First-principles data

At the DFT-PBEsol level, metacinnabar (mercury sulfide) shows a mean lattice thermal conductivity at 300 K of 1.824 W/(m K) and a mean lattice thermal conductivity at 300 K with a single isotope of each element of 1.830 W/(m K).